DFT results

trigonal ScAgSe2 in P-3m1, #164 (+0.75% biaxial strain in the (0001) plane) was studied in PBEsol, where its hole effective mass m_h* harmonically averaged over directions equals 0.234 mₑ, its E_strain equals 0.822 meV atom⁻¹ and its mean biaxial stress (tension positive) equals 0.872 GPa.

tetragonal Sr2ZnN2 in I4/mmm, #139 was studied in PBEsol (remark: doubtful), where its hole effective mass m_h* harmonically averaged over directions equals 0.741 mₑ.

Within GLLB-SC, MgCN2 in R-3m (+2.4% biaxial strain in the (0001) plane) is found to have a hole effective mass m_h* harmonically averaged over directions of 1.381 mₑ.

Within PBEsol, Ba2CuO2I in R-3m (remark: doubtful) is found to have a hole effective mass m_h* harmonically averaged over directions of 4.670 mₑ.

Within LDA, xanthoconite silver orthothioarsenite (-3% uniaxial strain along [001], other dimensions held) is found to have a hole effective mass m_h* harmonically averaged over directions of 0.799 mₑ.

NaNCO in R3m (at 2.5 GPa) was studied in r2SCAN, where its hole effective mass m_h* harmonically averaged over directions equals 2.113 mₑ.

Within vdW-DF, orthorhombic YScIn2N4 in Fmmm, #69 (+3% uniaxial strain along [010]) is found to have a hole effective mass m_h* harmonically averaged over directions of 0.506 mₑ, an E_strain of 5.966 meV atom⁻¹ and a uniaxial stress (tension positive) of 4.484 GPa.

lithium fluoride (at 6 GPa) was studied in GLLB-SC (remark: doubtful), where its hole effective mass m_h* harmonically averaged over directions equals 2.718 mₑ.

zinc-blende boron monophosphide (+2.4% biaxial strain in the (001) plane) was studied in PBEsol, where its hole effective mass m_h* harmonically averaged over directions equals 0.262 mₑ, its E_strain equals 14.75 meV atom⁻¹ and its mean biaxial stress (tension positive) equals 8.606 GPa.

Within r2SCAN+D4, mixed-valence perovskite CsAuBr3 is found to have a hole effective mass m_h* harmonically averaged over directions of 0.141 mₑ.

orthorhombic ordered TlCl0.5I0.5 in Amm2, #38 was studied in LDA, where its hole effective mass m_h* harmonically averaged over directions equals 0.311 mₑ.

rhombohedral NaInS2 in R-3m, #166 was studied in TASK, where its hole effective mass m_h* harmonically averaged over directions equals 0.813 mₑ.

Within PBEsol, orthorhombic ordered Hf0.5Ti0.5O2 in Pmmm, #47 (+2.25% shear strain between [100] and [001]) is found to have a hole effective mass m_h* harmonically averaged over directions of 2.214 mₑ, an E_strain of 1.838 meV atom⁻¹ and a shearing stress of 2.295 GPa.

tetragonal B2AlAs3 in I-4m2, #119 was studied in rSCAN, where its hole effective mass m_h* harmonically averaged over directions equals 0.241 mₑ.

tetragonal HfGeZrTiO8 in I-4, #82 was studied in PBEsol, where its hole effective mass m_h* harmonically averaged over directions equals 2.020 mₑ.

Within mBJ, trigonal ordered Na0.5Li2.5Sb in P3m1, #156 is found to have a hole effective mass m_h* harmonically averaged over directions of 0.543 mₑ.